{"formula": "OsCs2O5", "sg": "P63/mmc", "case": "no spin", "xc": "PBE", "E_f [eV atom⁻¹]": -1.4}
{"formula": "Ge3C", "sg": "P-4m2", "xc": "PBEsol", "E_f [eV atom⁻¹]": 0.5}
{"formula": "PtLiSb", "sg": "F-43m", "xc": "r2SCAN", "E_f [eV atom⁻¹]": -0.7}
{"formula": "WZrC", "sg": "P3m1", "xc": "r2SCAN", "E_f [eV atom⁻¹]": -0.4}
{"formula": "low-temperature Ru2Ge3", "xc": "r²SCAN+rVV10", "E_f [eV atom⁻¹]": -0.3}
{"formula": "NbInBa4O8", "sg": "P4/nmm", "xc": "r2SCAN", "E_f [eV atom⁻¹]": -2.9}
{"formula": "Zn2OF2", "sg": "R3m", "xc": "rev-vdW-DF2", "E_f [eV atom⁻¹]": -1.9}
{"formula": "RbCsO", "sg": "P2/m", "xc": "r2SCAN", "E_f [eV atom⁻¹]": -1.1}
{"formula": "VBaO3F", "sg": "Pnma", "xc": "r2SCAN", "E_f [eV atom⁻¹]": -3.1}
{"formula": "BOF", "sg": "Pmn21", "xc": "r2SCAN", "E_f [eV atom⁻¹]": -2.7, "expt.": "B3O3F3 (phase not stated): formation enthalpy = -2454 kJ/mol (298.15 K, solution calorimetry)"}
{"formula": "Gd2Si2Te", "sg": "R-3m", "xc": "r2SCAN", "E_f [eV atom⁻¹]": -1.1}
{"formula": "TlNaRb2Cl6", "sg": "Fm-3m", "xc": "r²SCAN+rVV10", "E_f [eV atom⁻¹]": -1.8}
{"formula": "SnMoTi", "sg": "Cmcm", "xc": "r2SCAN", "E_f [eV atom⁻¹]": 0.0}
{"formula": "GeBi2Te4", "sg": "R3m", "xc": "rev-vdW-DF2", "E_f [eV atom⁻¹]": -0.2, "expt.": "GeBi2Te4 (R-3m): formation enthalpy = -0.169 eV/atom"}
{"formula": "ZrCdF6", "sg": "R-3", "xc": "r²SCAN+U", "E_f [eV atom⁻¹]": -3.5}
{"formula": "ZnCuLiSi", "sg": "F-43m", "xc": "r2SCAN", "E_f [eV atom⁻¹]": -0.1}